With r²SCAN+rVV10, we obtain for CaSnCl6 in C2/m, no. 12 a DOS effective mass m*_DOS (holes) of 7.1 m₀, an effective DOS Nv (T = 300 K) of 4.7e+20 cm⁻³ and an energy separation between the two highest valence bands of 0.04 eV.

Calculations on GePSe in Pnna, no. 52 with r²SCAN+rVV10 yield a DOS effective mass m*_DOS (holes) of 1.4 m₀, an effective DOS Nv (T = 300 K) of 4e+19 cm⁻³ and an energy separation between the two highest valence bands of 0.00 eV.

With r²SCAN+rVV10, we obtain for KTcH2Br8 in P-1, no. 2 a DOS effective mass m*_DOS (holes) of 6.2 m₀, an effective DOS Nv (T = 300 K) of 3.9e+20 cm⁻³ and a valence-band separation Ev1 − Ev2 within the VBM spin channel of 0.05 eV.

Calculations on C12H10Cl2CsN2O4 in P-1 with r²SCAN+rVV10 yield a DOS effective mass m*_DOS (holes) of 5.8 m₀, an effective DOS Nv (T = 300 K) of 3.5e+20 cm⁻³ and an energy separation between the two highest valence bands of 0.90 eV.

Calculations on SrSnO2 in Pmmn, no. 59 with r²SCAN+rVV10 yield a DOS effective mass m*_DOS (holes) of 5.2 m₀, an effective DOS Nv (T = 300 K) of 3e+20 cm⁻³ and an energy separation between the two highest valence bands of 0.00 eV.

Calculations on AlSCl in Pca21, no. 29 with r²SCAN+rVV10 yield a DOS effective mass m*_DOS (holes) of 7.6 m₀, an effective DOS Nv (T = 300 K) of 5.3e+20 cm⁻³ and an energy separation between the two highest valence bands of 0.00 eV.

With r²SCAN+rVV10, we obtain for C8H6N3NaO2 in C2/c, no. 15 a DOS effective mass m*_DOS (holes) of 6.9 m₀, an effective DOS Nv (T = 300 K) of 4.5e+20 cm⁻³ and an energy separation between the two highest valence bands of 0.00 eV.

Calculations on Fe2(TeO3)Cl2 in P21/m, no. 11 with r²SCAN+U+rVV10 yield a DOS effective mass m*_DOS (holes) of 11 m₀, an effective DOS Nv (T = 300 K) of 9.2e+20 cm⁻³ and a valence-band separation Ev1 − Ev2 within the VBM spin channel of 0.00 eV.

With r²SCAN+rVV10, we obtain for CdSn2Cl6 in C2/m, no. 12 a DOS effective mass m*_DOS (holes) of 3.8 m₀, an effective DOS Nv (T = 300 K) of 1.8e+20 cm⁻³ and an energy separation between the two highest valence bands of 0.14 eV.

Calculations on NiClF3 in P1, no. 1 with r²SCAN+U+rVV10 yield a DOS effective mass m*_DOS (holes) of 12 m₀, an effective DOS Nv (T = 300 K) of 1e+21 cm⁻³ and a valence-band separation Ev1 − Ev2 within the VBM spin channel of 0.05 eV.

With r²SCAN+rVV10, we obtain for Al2Se5 in C2/m, no. 12 a DOS effective mass m*_DOS (holes) of 0.96 m₀, an effective DOS Nv (T = 300 K) of 2.4e+19 cm⁻³ and an energy separation between the two highest valence bands of 0.51 eV.

Calculations on Ca5MgBr12 in C2/m with r²SCAN+rVV10 yield a DOS effective mass m*_DOS (holes) of 1.6 m₀, an effective DOS Nv (T = 300 K) of 5.1e+19 cm⁻³ and an energy separation between the two highest valence bands of 0.29 eV.

Calculations on Ti3RuO8 in Immm with HSE06 yield a DOS effective mass m*_DOS (holes) of 3.2 m₀ and an effective DOS Nv (T = 300 K) of 1.4e+20 cm⁻³.